DFT results

Within r²SCAN+rVV10 with HSE06 band edges, interstitial Cd in HgCdS2 [Pmn21] (remark: further charges may be stable) is found to have a double donor level (+2/+1) above Ev of 1.21 eV, a double donor level (+2/+1) below Ec of 0.03 eV, a donor level (+1/0) above Ev of 1.23 eV and a donor ionization energy (+1/0) of 0.01 eV.